First-principles data

1. Cs<sub>3</sub>(CO<sub>3</sub>)F in R-3c, no. 167: Boltzmann equation in r²SCAN average relative linewidth ⟨Γ/ω⟩ at 300 K from the r2SCAN phonon Boltzmann equation 77.91 %